Simulation summary

r²SCAN+rVV10 run on trigonal BaSb2O6(11-20) on top of trigonal SrMg2N2(10-11) finished: work per unit area to separate the interface into two free surfaces = 1.47 J/m^2, shortest nearest-neighbor distance across the interface = 1.91 Å, dipole potential step across the interface = 2.05 eV